First-principles data

Calculations on RbInI3 (space group P-1, No. 2) with r²SCAN+rVV10 yield a magnitude of the In quadrupole coupling constant of 231 MHz and a max. NQR freq. (In) of 38.1 MHz. Calculations on Nb5Te2 (space group I4/mmm, No. 139) (biaxially strained by +2% in the (001) plane, cell otherwise fixed) with vdW-DF-cx yield a density of states within about 0.2 eV of the Fermi energy of 0.872 states/eV per atom.